LaAuSb₂ (P4/nmm) by HSE06 with spin–orbit coupling => undoped carriers of each sign (300 K) 1e+21 per cm³, undoped carriers of each sign (600 K) 1.1e+21 per cm³, undoped carriers of each sign (900 K) 1.1e+21 per cm³
Ca₂CuAu₃Ge₄ (P4̄m2) by r²SCAN => interband ε2 (3 eV) 12, interband ε2 (5 eV) 6.4
Nb₂BN (Cmcm) by r²SCAN => mean on site force constant (Nb) 297 N/m, mean on site force constant (B) 225 N/m, mean on site force constant (N) 209 N/m
Ca2CuAu4Si3 (P-4m2) by r²SCAN => volume 19 Å³ per atom
Cd₂GeSiAs₄ (I4̄) by PET-OMAD-S (machine-learned potential) => elastic constant C44 37.29 GPa, Poisson's ratio (Hill average) 0.298, longitudinal speed of sound in a polycrystal 4.325 km/s, transverse speed of sound in a polycrystal 2.320 km/s, elastic Debye temperature 266.0 K
MgRuSb (Pnma) by r²SCAN => wavelength (dip in reflectance) 610 nm, reflectance (dip in reflectance) 44 %
defect chalcopyrite zinc indium telluride by r²SCAN and r²SCAN+rVV10 (remark: signs depend on the cell's orientation) => Pockels coefficient (r63) 5.69 pm/V, Pockels coefficient (r41) 5.17 pm/V, Pockels coefficient (r51) 0.56 pm/V, Pockels coefficient (r13) 0.37 pm/V
PtAgZn6 (P-6m2) by r²SCAN => interband ε2 (3 eV) 14, interband ε2 (5 eV) 4.9
Ba₇Fe(BO₃)₆ (R3̄) by r²SCAN+U => mean Bader basin volume (Ba) 24.0 Å³, mean Bader basin volume (Fe) 7.8 Å³, mean Bader basin volume (B) 1.7 Å³, mean Bader basin volume (O) 15.9 Å³
Rb4SnSiS6 (Cm) by r²SCAN+rVV10 => energy above hull 7 meV/atom, cohesive energy 3.72 eV/atom, density 3.07 g/cm³, formation energy with spin-orbit coupling -1.212 eV/atom
LiCuCdF₆ (P3̄1c) by r²SCAN => mean Bader charge (Li) 0.92 e, mean Bader charge (Cu) 1.76 e, mean Bader charge (Cd) 1.57 e, mean Bader charge (F) -0.71 e
amorphous Co₈₆B₇Zr₇ alloy by r²SCAN (remark: a learned potential made the glass) => density 8.50 g/cm³
FeCo₄Pt₅ (Pmmm), (110) face, 6.5 Å slab by EAM (force field) => surface energy 2.4 J/m²
ordered Sn₀.₅Si₀.₅O₂ (P4̄2₁m) by r²SCAN => calculated band gap 2.9 eV
rhombohedral Sr₃P₂O₈ (011̄2)/orthorhombic BaSiN₂ (010) stack by r²SCAN+rVV10 with HSE06 band edges => valence offset (film less substrate) -4.01 eV, conduction offset (film less substrate) -0.61 eV
RuNiSi₂ (P4mm) by GGA-PBEsol => density of states within about 0.2 eV of the Fermi level 0.465 states/eV per atom, mean Fermi velocity 2.558 10⁵ m/s, shear modulus (Hill average) 86.83 GPa, Young's modulus (Hill average) 229.6 GPa, Drude plasma energy (mean over directions) 3.201 eV, Drude plasma energy (in the basal plane) 2.853 eV
TiNiPt3 (C2/m) by r²SCAN => net moment 0.2 μB per atom
CuInTeS (I212121) by r²SCAN+rVV10 => energy above hull 47 meV/atom, cohesive energy 3.53 eV/atom, density 5.58 g/cm³, formation energy with spin-orbit coupling -0.432 eV/atom
MgMn₃Pd₄ (Fmmm) by r²SCAN => shear modulus 61.3 GPa, Young's modulus 159 GPa, Poisson ratio 0.30, density 8.52 g/cm³, hydrostatic bulk modulus 131 GPa, universal anisotropy index 1.0
CsGaSBr₂ (P1̄) by HSE => net moment 0.0 μB per atom
C14 Laves phase Na2Ba (P63/mmc) by r²SCAN => unscreened plasma energy of free electrons 2.24 eV, least unscreened plasma energy over polarisations 1.90 eV, lowest plasmon 6.23 eV, plasmonic quality −ε1/ε2 at 633 nm 2.0, sunlight absorbed by an opaque piece 27 %, daylight through a 10 nm film 64 %
RbBrF₂ (P6₃/mmc) by HSE06+BSE => binding energy of the lowest direct exciton 3.933 eV
Rb₂EuMgSb₂ (P4̄m2) by r²SCAN+rVV10 shifted to the HSE06 gap => calculated onset above band gap 0.21 eV, onset of direct absorption at 10 per μm 2.22 eV, direct absorption at 589 nm 7.6 per μm, efficiency of an ideal solar cell 0.5 μm thick by direct absorption 25.8 %
Ni3Ge on AlGaN2(000-1) by r²SCAN with HSE06 band edges (remark: this method failed its lab check) => electron barrier 2.24 eV, hole barrier 1.95 eV
Ta2Ni3S8 (Pbam), electrons by HSE06 with spin–orbit coupling => Seebeck coefficient at 900 K (doping 1e+18 per cm³) -600 μV/K, Seebeck coefficient at 900 K (doping 1e+19 per cm³) -481 μV/K, Seebeck coefficient at 900 K (doping 1e+20 per cm³) -285 μV/K, Seebeck coefficient at 900 K (doping 1e+21 per cm³) -98 μV/K
Mg2RuAl (P63/mmc) by MACE-MPA-0 (machine-learned potential) => lowest optical phonon at the zone centre (negative if imaginary) 95.83 cm⁻¹
KTaO₃/Ca₀.₅Pb₀.₅SnO₃ heterostructure on a (001) SrTiO₃ substrate by a dielectric-dependent hybrid with spin–orbit coupling => hole barrier from the first layer into the second -1.07 eV, calculated first layer's gap 3.85 eV, calculated second layer's gap 3.51 eV
GeIrS₃ (P2₁/m) by r²SCAN+rVV10 => layer work function 5.69 eV, layer thickness between outermost nuclei 5.68 Å, layer strain when freed 0.0 %, layer spacing in the crystal 8.62 Å, shortest contact between layers 3.61 Å
SrV₁₃O₁₈ (P1) by r²SCAN+U => electrons per atom (filled shells, V 3d) 3.3, band centre from the valence band top (filled shells, V 3d) -2.46 eV, electrons per atom (filled shells, O 2p) 5.1, band centre from the valence band top (filled shells, O 2p) -5.26 eV
MgZr2Pd9 (P4/mmm) by r²SCAN => electrons per atom (filled shells, Zr 4d) 2.8, band centre from the Fermi level (filled shells, Zr 4d) -3.09 eV, electrons per atom (filled shells, Pd 4d) 9.3, band centre from the Fermi level (filled shells, Pd 4d) -2.86 eV
HfNbCS (P-6m2) by r²SCAN+SOC => density of states within about 0.4 eV of the Fermi level 0.333 states/eV per atom
Pt3NiAl4 (P4/mmm), Ag substituting for Pt (14-fold site), 1 in 12 by r²SCAN+rVV10 => substitution energy 1.5 eV